First-principles data

| Compound | Symmetry | Theory | Result |
|---|---|---|---|
| AgRhSe2 | R3m | HSE06 | unit cell volume (hexagonal axes, 12 atoms) 248.9 Å³; volume per atom 20.74 Å³ |
| Sc3TiN4 | Pm-3m | r2SCAN | unit cell volume (Z = 1) 86.48 Å³ |
| InAlPSb | P-4m2 | PBEsol | unit cell volume 216.2 Å³; number of formula units Z 2 |
| BiSeI | C2/m | rev-vdW-DF2 | unit cell volume (12 atoms) 413.4 Å³ |
| Zn4CO | P1 | r2SCAN | unit cell volume 954.0 Å³; number of atoms in the cell 72 |
| Mg2RuSn | P63/mmc | MACE-MPA-0 (machine-learned potential) | unit cell volume 158.2 Å³; number of formula units Z 2 |
| Na2Ag2CaBr6 | C2/m | r²SCAN+rVV10 | unit cell volume (Z = 2) 589.6 Å³ |
| BaSrPdAg | Pmmn | r2SCAN | unit cell volume 254.0 Å³; number of atoms in the cell 8 |
| Cd2STe | P3m1 | vdW-DF-cx | unit cell volume 120.4 Å³; number of formula units Z 1 |
| Au2ZrSn | I4/mmm | r2SCAN | unit cell volume 158.3 Å³; number of atoms in the cell 8 |
| Y5N | R-3m | r2SCAN | unit cell volume (hexagonal axes) 489.1 Å³; number of atoms in the cell 18 |
| anatase-type zirconia | - | PET-OMAD-S+D3(BJ) (machine-learned potential) | unit cell volume 167.8 Å³; number of formula units Z 4 |
| K2FeSe2 | Ibam | HSE06 | unit cell volume (20 atoms) 600.6 Å³ |
| magnesium heptaboride (MgB7) | Imma | HSE06 | unit cell volume 499.8 Å³; number of atoms in the cell 64 |
| La3SnO | Pm-3m | r²SCAN+rVV10 | unit cell volume (Z = 1) 127.8 Å³ |
| Ce2Fe17C3 | R-3m | r2SCAN | unit cell volume (hexagonal axes) 838.9 Å³; number of atoms in the cell 66; volume per atom 12.71 Å³ |